Calculated properties

## Pb2MgGeS4 (Pmm2)
r2SCAN results
unit cell volume (Z = 1): 181.9 Å³

## GaSiO3 (P-31m)
r2SCAN results
unit cell volume: 114.2 Å³
number of atoms in the cell: 10

## LuCdF5 (P21/c)
PBE0 results
unit cell volume (28 atoms): 358.1 Å³

## V3Ag2 (Fmmm)
r2SCAN results
unit cell volume: 297.7 Å³
number of atoms in the cell: 20
volume per atom: 14.88 Å³

## HfTi2Co2Li3 (Ama2)
r2SCAN results
unit cell volume: 489.7 Å³
number of formula units Z: 4
volume per atom: 15.30 Å³

## Ta2Ti2GeSi (P4mm)
PET-OMAD-S (machine-learned potential) results
unit cell volume: 93.42 Å³
number of formula units Z: 1

## Co2ZnSn (P4/mmm)
MACE-MPA-0 (machine-learned potential) results
unit cell volume: 53.92 Å³
number of atoms in the cell: 4

## GdPt2P2 (P4/nmm)
PBE+U results
unit cell volume: 175.3 Å³
number of formula units Z: 2

## GeSi3O8 (P3m1)
PBEsol results
unit cell volume: 215.9 Å³
number of formula units Z: 1

## BaRuPtO6 (P-31m)
PBEsol results
unit cell volume (Z = 2): 266.1 Å³
volume per atom: 14.79 Å³

## Pb3CdSeTe3 (Amm2)
PET-OMat-S (machine-learned potential) results
unit cell volume: 526.0 Å³
number of atoms in the cell: 16
volume per atom: 32.88 Å³

## ReSTe (P3m1)
PBE+D3(BJ) results
unit cell volume (12 atoms): 241.3 Å³

## HfTiV2N4 (Pmm2)
r2SCAN results
unit cell volume: 77.70 Å³
number of formula units Z: 1
volume per atom: 9.712 Å³

## Fe3Pt4Ni2 (C2/m)
r2SCAN results
unit cell volume (Z = 2): 241.2 Å³

## BaCl2·2H2O (P21/c)
r2SCAN results
unit cell volume: 521.3 Å³
number of atoms in the cell: 36

## MgScInZn (Pmmm)
HSE06 results
unit cell volume (Z = 1): 81.20 Å³
volume per atom: 20.30 Å³

## tellurobismuthite (Bi2Te3)
optB86b-vdW results
unit cell volume (hexagonal axes, 15 atoms): 525.5 Å³
volume per atom: 35.03 Å³

## LiBGeS4 (C2)
r2SCAN results
unit cell volume (Z = 6): 889.6 Å³

## Mn2HgCd (P4/mmm)
r2SCAN results
unit cell volume: 72.56 Å³
number of formula units Z: 1
volume per atom: 18.14 Å³

## ScNi (Pnma)
r2SCAN results
unit cell volume: 130.4 Å³
number of formula units Z: 4

## NaSnP (R3m)
PBEsol+D3 results
unit cell volume (hexagonal axes): 223.3 Å³
number of formula units Z: 3
volume per atom: 24.81 Å³

## CaGe2Sn3O6 (Cm)
PBE results
unit cell volume (24 atoms): 439.2 Å³

## BaAu2Sn2 (I4/mmm)
HSE06 results
unit cell volume: 265.8 Å³
number of atoms in the cell: 10

## ZrTiSi2 (Pmmn)
PBE results
unit cell volume: 133.8 Å³
number of atoms in the cell: 8
volume per atom: 16.72 Å³